DFT results

formula & symmetry & functional & volume of the conventional unit cell [Å³] & number of formula units Z & volume per atom [Å³] \\
\hline
Ba$_{2}$GeP$_{2}$ & P2$_{1}$/c & r²SCAN+rVV10 & 588.2 & 4 & 29.41 \\